Mg3MoO6 (space group R3) by HSE06, with r2SCAN's spin-orbit correction => calculated photodiode band gap 3.83 eV
CCrNTi (space group P-1), neutral chromium vacancy (next to 4 C and 2 N), 32-atom host supercell, chemical potentials taken from the elemental phases by DFT (r2SCAN) (remark: doubtful: it includes the strain energy of another functional's geometry) => formation enthalpy 4.0 eV
Ca2Cu3Ga5 (space group Ibam) by DFT (r2SCAN) => ρλ along the worst axis 14.9 ×10⁻¹⁶ Ω m²
AgCdCuGeSe4 (space group I-4), strontium-on-silver substitution by DD-RSH-CAM (remark: further charges may be stable) => transition level ε(+/0) measured from the VBM 1.12 eV, donor ionization energy (+/0) 0.00 eV
Ruddlesden–Popper Ba3O7Sn2, T/K = 300 by DFT (r2SCAN) => third-order force as a percentage of the second-order force for classical thermal displacements 15, percent of heat-carrying phonon scattering due to four-phonon processes 9, coherence contribution to lattice thermal conductivity in percent 5
BaGa3Pt2 (space group Cmcm) by DFT (r2SCAN) => ⟨q_Bader⟩(Ba) 1.21 e, ⟨q_Bader⟩(Pt) -1.07 e, ⟨q_Bader⟩(Ga) 0.31 e
Zr2Zn (space group I4/mmm) by DFT (r2SCAN) => volumetric mass density 6.72 g/cm3, cohesive energy 4.48 eV atom⁻¹, DOS at EF 0.945 per eV per atom
HgCd2Se2S (space group Cmc21) by hybrid DFT (HSE06) => calculated minimum direct band gap 1.20 eV, calculated band gap including spin-orbit coupling 1.11 eV, calculated lowest direct energy gap with spin–orbit effects 1.11 eV
hexagonal OZr (space group P-62m), holes in the valence band by HSE06 + SOC => peak τ-scaled power factor σS²/τ at 300 K 4.2 ×10¹⁰ W/(m K² s), peak τ-scaled power factor σS²/τ at 600 K 13 ×10¹⁰ W/(m K² s), peak τ-scaled power factor σS²/τ at 900 K 23 ×10¹⁰ W/(m K² s)
NaNiCo3O8 (space group C2/m) by r2SCAN+U shifted to the HSE06 gap => refractive index n for 589 nm light polarised normal to (001) 2.20, refractive index along the b axis at 589 nm 2.95, refractive index na at 589 nm 2.98
In2Pd8Se (space group P4/mmm) by DFT (r2SCAN) (remark: metallic, and in good metals electrons carry most of the heat) => electronic thermal conductivity κe at 300 K estimated using the Wiedemann-Franz law 30 W/mK, B/G 2.96, longitudinal speed of sound 4.53 km s⁻¹, sound velocity vT (shear mode) 2.19 km s⁻¹, average speed of sound 2.46 km s⁻¹, Debye characteristic temperature 289 K, κph,min 0.77 W/mK
sillimanite (Al2O5Si) by DD-r2SCANH => Eg^dir − Eg (DD-r2SCANH) 0.17 eV